First-principles data

Within DFT-r2SCAN, the (111) surface of LaSF [P4/nmm] (ending in La over S) is found to have a calculated gap at face of 1.87 eV.